mBJ run on Mg₃ZnSe₂S₂ (space group Pm), superlattice period 2 + 2 finished: onset energy of strong light absorption (abs. coeff. 10/μm) = 4.801 eV, spectral reflectance at 589 nm = 12.26 %, refractive index n (λ = 589 nm) = 2.077, imaginary part of the refractive index at 589 nm = 0.000, refractive index n (λ = 193 nm) = 2.864, imaginary part of the refractive index at 193 nm = 1.175
B1WC run on Zn3CdSe4 (space group Amm2) finished: onset energy of strong light absorption (abs. coeff. 10/μm) = 3.520 eV, refractive index n (λ = 193 nm) = 2.203, imaginary part of the refractive index at 193 nm = 1.556
HSE06 run on Li3BiO4 (space group I-43m), on the lattice of Li3NbO4 finished: onset energy of strong light absorption (abs. coeff. 10/μm) = 3.822 eV, spectral reflectance at 589 nm = 10.94 %, refractive index n (λ = 589 nm) = 1.988, imaginary part of the refractive index at 589 nm = 0.000, refractive index n (λ = 193 nm) = 1.839, imaginary part of the refractive index at 193 nm = 0.487
GW (G0W0 from HSE06) run on AgInTe₂ (space group Pca2₁) (remark: doubtful: the run may have ended in a false, metastable or unconverged electronic or spin state) finished: onset energy of strong light absorption (abs. coeff. 10/μm) = 1.777 eV, spectral reflectance at 589 nm = 33.29 %, refractive index n (λ = 193 nm) = 1.744, imaginary part of the refractive index at 193 nm = 2.098; vs lab value: AgInTe2 (chalcopyrite, I-42d): refractive index = 3.4
PBEsol run on BaCuNiF₆ (space group C2) finished: onset energy of strong light absorption (abs. coeff. 10/μm) = 4.999 eV, spectral reflectance at 589 nm = 4.909 %, refractive index n (λ = 589 nm) = 1.569, imaginary part of the refractive index at 589 nm = 0.026, refractive index n (λ = 193 nm) = 1.666, imaginary part of the refractive index at 193 nm = 0.188
GW (G0W0 from PBEsol) run on MgZn₅S₆ (space group C222), -2% strain applied along the [001] axis finished: onset energy of strong light absorption (abs. coeff. 10/μm) = 4.769 eV, spectral reflectance at 589 nm = 15.74 %, refractive index n (λ = 589 nm) = 2.316, imaginary part of the refractive index at 589 nm = 0.000, refractive index n (λ = 193 nm) = 3.285, imaginary part of the refractive index at 193 nm = 0.886
optPBE-vdW run on HfS2O6 (space group P-3m1) finished: onset energy of strong light absorption (abs. coeff. 10/μm) = 4.992 eV, spectral reflectance at 589 nm = 10.12 %, refractive index n (λ = 589 nm) = 1.933, imaginary part of the refractive index at 589 nm = 0.000, refractive index n (λ = 193 nm) = 1.933, imaginary part of the refractive index at 193 nm = 1.126
rev-vdW-DF2 run on GeO (space group P4/nmm) finished: onset energy of strong light absorption (abs. coeff. 10/μm) = 2.582 eV, spectral reflectance at 589 nm = 30.10 %, refractive index n (λ = 589 nm) = 3.425, imaginary part of the refractive index at 589 nm = 0.140, refractive index n (λ = 193 nm) = 2.125, imaginary part of the refractive index at 193 nm = 1.990; vs lab value: GeO (amorphous): refractive index = 1.78